{"compound": "BaTcN3", "space_group": "Cmcm", "method": "SevenNet-l3i5 (machine-learned potential)", "conventional cell volume (20 atoms) [Å³]": 338.4, "volume per atom [Å³]": 16.92}